r²SCAN run on tetragonal TiNb₂Al₃ (P4/mmm, tetragonal) finished: total magnetic moment = 0.00 μB per formula unit
r²SCAN run on rhombohedral La₂Co₃Si (R3̄m, rhombohedral) finished: net magnetic moment per formula unit = 0.29 μB
MGGAC run on tetragonal IrRhCo₂ (I4̄m2, tetragonal) finished: magnetic moment per formula unit = 4.64 μB
r²SCAN run on Sc4Ag3In (R-3m) finished: total magnetic moment = 0.00 μB/formula unit
r²SCAN+U+rVV10 run on orthorhombic Ba₁₁Ti₈O₂₆(O₂) (Pmmm, orthorhombic) finished: net magnetic moment = 0.00 μB per formula unit
r²SCAN run on cubic ZrPtGe (F4̄3m, cubic) finished: magnetic moment = 0.00 μB per formula unit
r²SCAN run on trigonal Eu₂(CN₂)F₂ (P3̄m1, trigonal) (remark: the magnetic order is undecided) finished: total magnetic moment = 14.0 μB/formula unit
PBE+U run on tetragonal GdCo₄B₄ (P4₂/nmc, tetragonal) finished: magnetic moment per formula unit = 7.19 μB
GGA-PBEsol run on cubic ReRu (Pm3̄m, cubic) (remark: doubtful) finished: total magnetic moment per formula unit = 0.21 μB
HSE12s run on tetragonal Fe₆GaAl (P4/mmm, tetragonal) finished: total magnetic moment = 17.69 μB/formula unit
HSE run on tetragonal MgHg₄S₅ (I4̄m2, tetragonal) finished: total spin moment = 0.00 μB per formula unit
r²SCAN run on orthorhombic CsCrPuO₆ (Imma, orthorhombic) finished: net moment per formula unit = 3.00 μB
r²SCAN+U run on monoclinic Li₅V₃O₈ (C2/m, monoclinic) finished: net magnetic moment = 0.00 μB/formula unit
r²SCAN run on MnP-type RhGe finished: magnetic moment = 0.00 μB/formula unit
r²SCAN run on tetragonal FePd₁₂Al₃ (P4/mmm, tetragonal) finished: magnetic moment = 0.00 μB/formula unit
r²SCAN run on Pt4Si (P4/mmm) finished: net moment per formula unit = 0.00 μB